First-principles data

formula, space group, theory, result
ZnNiFe₂, "P4mm, No. 99", r2SCAN, unit cell volume 47.44 Å³; number of formula units Z 1; volume per atom 11.86 Å³
InRh₅Sc₄, "P4/mmm, No. 123", r2SCAN, unit cell volume (Z = 1) 165.0 Å³; volume per atom 16.50 Å³